First-principles data

Rb$_2$AlH$_5$ (P4/mmm) | SCAN | volume of the conventional unit cell: 136.9 Å³ | number of formula units Z: 1 | volume per atom: 17.11 Å³
Cu3AuTiS4 (P-43m) | HSE06 hybrid DFT | unit cell volume (9 atoms): 169.4 Å³
TaRu$_3$AlZn (I4/mmm) | HSE06 hybrid DFT | volume of the unit cell: 339.2 Å³ | number of atoms in the cell: 24
LiZnP (F-43m) | DFT-LDA | unit cell volume (Z = 4): 176.5 Å³ | volume per atom: 14.71 Å³
PbV2O6 (C222) | MACE-MPA-0 (machine-learned potential) | conventional cell volume (54 atoms): 856.2 Å³ | volume per atom: 15.86 Å³
TaPt$_2$Zn (I4/mmm) | r2SCAN meta-GGA | unit cell volume: 122.5 Å³ | number of atoms in the cell: 8
Po$_3$Se (Im$\bar{3}$m) | PET-MAD-S 1.6 (machine-learned potential) | cell volume: 266.2 Å³ | number of atoms in the cell: 8
MgSn3 (Pm-3m) | MACE-MPA-0 (machine-learned potential) | unit cell volume (4 atoms): 104.1 Å³
BaCaAuCl$_2$F$_3$ (Cmme) | r2SCAN meta-GGA | unit cell volume: 661.4 Å³ | number of formula units Z: 4
Al$_2$PtPd (P4/mmm) | r2SCAN+rVV10 | volume of the conventional unit cell: 56.89 Å³ | number of formula units Z: 1
CdZn$_4$O$_5$ (Immm) | r2SCAN meta-GGA | unit cell volume: 210.1 Å³ | number of formula units Z: 2 | volume per atom: 10.51 Å³
Th3Co3Sb4 (I-43d) | r2SCAN meta-GGA | unit cell volume: 894.8 Å³ | number of atoms in the cell: 40 | volume per atom: 22.37 Å³